Simulation summary

| Formula | Space group | Functional | Result |
|---|---|---|---|
| FrKLuAgCl₆ | No. 216 | TM | cell volume V 1158 Å³; number of atoms in the cell 40 |
| EuPdPb₂ | No. 63 | DFT-r2SCAN | cell volume V (16 atoms) 415.4 Å³ |